r2SCAN shifted to the HSE06 gap gives KEr2CuS4 (Cmcm, #63) (remark: 4f levels left out) a calculated excess of the optical onset over the energy gap of 0.40 eV, a threshold energy for direct absorption of 10 per micrometer of 3.80 eV, a direct contribution to the absorption coefficient at 589 nm of 0.00 per μm and an ideal solar cell efficiency η (thickness L = 0.5 μm, direct absorption) of 9.4 %.

DFT-r2SCAN predicts that AlLaPt (P4/nmm, #129) has a DOS near E_F (about ±0.2 eV) of 0.549 states/eV per atom, a ħω_p (directional average) of 4.498 eV, an ab-plane unscreened plasma frequency of 5.063 eV, a Drude plasma energy ħω_p along the c axis of 3.068 eV, a bulk resistivity × MFP, directional mean of 13.98 10⁻¹⁶ Ω m² and a product of resistivity and electron mean free path in the ab plane of 11.34 10⁻¹⁶ Ω m².

r2SCAN with HSE06 band edges gives a P_S center in CuScS2 (P3m1, #156) (1c (2/3, 1/3, 0.14), at the chemical potentials most favorable to the defect) a defect formation energy at the valence band maximum (q = 0) of 1.52 eV and a defect formation energy at the valence band maximum (q = -1) of 1.61 eV.

DFT-r2SCAN predicts that Mn2Co3Ir (P3m1, #156) has a ρ of 10.49 g cm⁻³, a signed distance to the hull of all other phases (positive above) of 156 meV/atom, a cohesive energy of the solid of 4.70 eV per atom and a total density of states (TDOS) at E_F of 0.52 per eV per atom.

DFT-r2SCAN gives the (010) SrGa4Se7 surface (Pmn21, #31) a surface energy γ of 0.46 J/m^2.

r2SCAN+rVV10 gives AuPaI6 (P-1, #2) an E_f of -0.77 eV per atom.

DFT (LDA) predicts that CdHgZn2Se4 (I-4, #82) (remark: doubtful: it includes the strain energy of another functional's geometry) has an E_f of -0.50 eV per atom.

r2SCAN+rVV10 predicts that MgBeSn2As4 (I-4, #82) has an ω_max of 494 cm⁻¹, a maximum longitudinal phonon frequency at the Gamma point of 494 cm⁻¹, an average phonon wavenumber of 204 cm⁻¹, a Debye temperature θ_D from the average phonon frequency of 392 K, a largest gap in the vibrational density of states (VDOS) of 107 cm⁻¹ and a zero-point energy (ZPE) of 38.0 meV/atom.

DFT-r2SCAN gives Bi2GeO5 (Cm) (remark: without LO-TO splitting) an ω_max(Γ) of 755 cm⁻¹.

DFT-r2SCAN gives RbHgScF6 (P312, #149) an ab-plane hole mass of 10 m0.

r2SCAN + spin-orbit coupling gives holes in Ba2Si5N8 (Pmn21) a thermopower S with 1e+18 carriers/cm³ at 900 K of 770 μV/K, a thermopower S with 1e+19 carriers/cm³ at 900 K of 571 μV/K, a thermopower S with 1e+20 carriers/cm³ at 900 K of 373 μV/K and a thermopower S with 1e+21 carriers/cm³ at 900 K of 172 μV/K.

r2SCAN with HSE06 band edges predicts that Sm on AlSb(001) (remark: this method failed a lab check: a barrier's change between two contacts on one III–V crystal; this method failed a lab check: a barrier's change between two nitrides or other such compounds on Si or Ge; 4f levels left out) has an n-type SBH of 0.46 eV and a p-type SBH of 1.11 eV.